DFT results

| compound | symmetry | theory | result |
|---|---|---|---|
| monoclinic Cs2LiCrO4 | Cc | r²SCAN+U | unit-cell volume 598.7 Å³; number of atoms in the cell 32 |
| monoclinic Hf2PtSe4Te2 | Cm | HSE06+D3 | unit-cell volume 463.4 Å³; number of atoms in the cell 18; volume per atom 25.74 Å³ |
| monoclinic Sn5GeSi4 | Cm | PBEsol | unit-cell volume 540.8 Å³; number of atoms in the cell 20 |
| cubic ZrGa6 | Fm-3m | r²SCAN | unit-cell volume 520.6 Å³; number of formula units Z 4 |